Calculated properties

## Ni₁₀Sn₃ [P6₃/m, no. 176], In_Sn, on 1 of 6 sublattice sites
MS0 results
remark: doubtful: it includes the strain energy of another functional's geometry
substitutional energy: 0.54 eV

## C12H4P2Se2 [P-1], at 4 GPa
optB88-vdW results
calculated band gap: 0.38 eV

## NbFe₂Pd₆ [C2/m, no. 12]
r2SCAN results
magnetization M: 0.77 μB/atom

## AlTeSe₄ [P2/m, no. 10]
r²SCAN+rVV10 results
avg. Im ε_inter for λ from 800 to 2500 nm: 4.3